r²SCAN+rVV10 predicts that ZnSnSeTe (space group P3m1) has a unit cell volume (Z = 2) of 234.1 Å³.

r²SCAN+U gives BaNd2CuO5 (space group Pnma) a cell volume of 539.3 Å³ and a number of atoms in the cell of 36.

LAK predicts that In3S (space group R-3m) has a cell volume (hexagonal axes) of 340.3 Å³ and a number of formula units Z of 3.

PBE+D3(BJ) predicts that Al4SSeTe2 (space group P3m1) has a volume of the conventional unit cell of 212.6 Å³, a number of formula units Z of 1 and a volume per atom of 26.57 Å³.